DFT results

According to DFT-r2SCAN, ThNCl (P4/nmm) has a vibrational entropy (50 K) of 8.7 J/(mol K), a vibrational entropy (100 K) of 28.5 J/(mol K), a vibrational entropy (200 K) of 61.2 J/(mol K), a vibrational entropy (298 K) of 85.2 J/(mol K), a vibrational entropy (600 K) of 132.9 J/(mol K) and a vibrational entropy (1000 K) of 170.1 J/(mol K).